First-principles data

Sn2GeTe3 (P-3m1) by CHGNet 0.3.0 (machine-learned potential) -> unit-cell volume (6 atoms) 185.3 Å³
BaSrPCl (P4/mmm) by PET-OMat-S (machine-learned potential) -> unit-cell volume (4 atoms) 128.7 Å³, volume per atom 32.19 Å³